{"formula": "Hg3Ra5Sb", "sg": "Cmcm, #63", "xc": "r²SCAN+D4", "E_f [eV per atom]": -0.61}
{"formula": "MgCu2SiS2Se2", "sg": "C2", "xc": "LDA", "E_f [eV per atom]": -0.67}
{"formula": "AlGaCs4Sb2Te2", "sg": "C2, #5", "xc": "r2SCAN", "E_f [eV per atom]": -0.82}
{"formula": "In31SiN32", "sg": "Pm-3m", "xc": "r²SCANh", "E_f [eV per atom]": 0.08}
{"formula": "Sn2AgCuSc2", "sg": "P3m1, #156", "xc": "r2SCAN", "E_f [eV per atom]": -0.53}
{"formula": "Ni12FeHf3", "sg": "P4/mmm, #123", "xc": "r2SCAN", "E_f [eV per atom]": -0.37}
{"formula": "Pb4B2O10S", "sg": "P21/c, #14", "xc": "r2SCAN", "E_f [eV per atom]": -1.80}
{"formula": "RuMg23La6", "sg": "Fm-3m, #225", "xc": "r2SCAN", "E_f [eV per atom]": -0.14}
{"formula": "VO2 (vanadium dioxide)", "sg": "F-43m, #216", "xc": "r²SCAN+U", "E_f [eV per atom]": -2.34, "experiment": "VO2 (P21/c): formation enthalpy -172 kcal/mol, or -2.486 eV/atom (298 K)"}
{"formula": "MnTb2C4", "sg": "Ibam, #72", "xc": "r2SCAN", "E_f [eV per atom]": -0.37}
{"formula": "IrRhScSi2", "sg": "I-4m2, #119", "xc": "r2SCAN", "E_f [eV per atom]": -1.08}
{"formula": "Hf2SiGe", "sg": "Pmc21, #26", "xc": "PET-OMat-S (machine-learned potential)", "E_f [eV per atom]": -0.70}
{"formula": "Ba2ZnSnSe5", "sg": "Cmc21", "xc": "r²SCAN+rVV10", "E_f [eV per atom]": -1.39}
{"formula": "Cu4Ni", "sg": "I4/m, #87", "xc": "r²SCAN+rVV10", "E_f [eV per atom]": 0.02}
{"formula": "UTcC2", "sg": "Pnma", "xc": "r2SCAN", "E_f [eV per atom]": -0.27}
{"formula": "V2Ba2Te2O11", "sg": "P21/m, #11", "xc": "SCAN", "E_f [eV per atom]": -2.38}
{"formula": "InBe2Ir5Hf2", "sg": "P4/mbm, #127", "xc": "r2SCAN", "E_f [eV per atom]": -0.83}
{"formula": "Pt2W2Se5Te3", "sg": "P3m1, #156", "xc": "rVV10", "E_f [eV per atom]": -0.11}
{"formula": "Ni5Pt4Co2Fe2", "sg": "Cm, #8", "xc": "PBEsol", "E_f [eV per atom]": -0.07}
{"formula": "Al4Au3CuLa2", "sg": "P-4m2, #115", "xc": "r2SCAN", "E_f [eV per atom]": -0.74}
{"formula": "U2O2Cl5", "sg": "Cmmm, #65", "xc": "MACE-MPA-0 (machine-learned potential)", "E_f [eV per atom]": -2.38, "experiment": "U2O2Cl5 (phase not stated): formation enthalpy -2197.4 kJ/mol (single crystal, 298 K)"}
{"formula": "WFe4Ba3KRbO13", "sg": "P63mc, #186", "xc": "r2SCAN", "E_f [eV per atom]": -2.29}
{"formula": "PtNbGe", "sg": "P63mc, #186", "xc": "LDA", "E_f [eV per atom]": -0.50}
{"formula": "Pt5Ni2Fe9", "sg": "P4/mmm, #123", "xc": "r2SCAN", "E_f [eV per atom]": -0.24}